Formula & Symmetry & Functional & Plasma energy of the free electrons [eV] \\
\hline
CuHg2Cl2 & P-4m2 & r²SCAN, from the optical spectrum & 2.80 \\
KThSe$_4$ & Pmmm & r²SCAN+rVV10, from the optical spectrum & 4.83 \\